{"compound": "AlGaZnO4(110) surface", "space_group": "Imma", "system": "terminated by half a layer of Zn, with 2 O beneath", "method": "r2SCAN", "calculated Eg,surf [eV]": 3.16}
{"compound": "InMgCuTe3(010) surface", "space_group": "Cm", "system": "InMgCuTe3-terminated, with InMgCuTe3 beneath", "method": "r2SCAN+rVV10", "calculated Eg,surf [eV]": 0.86}
{"compound": "PtSe(100) surface", "space_group": "P4_2/mmc", "system": "terminated by half a layer of PtSe2, with Pt beneath", "method": "r2SCAN", "calculated Eg,surf [eV]": 0.00}
{"compound": "GaZnON(100) surface", "space_group": "Pca2_1", "system": "GaZnON-terminated, with GaZnON beneath", "method": "r2SCAN", "calculated Eg,surf [eV]": 1.49}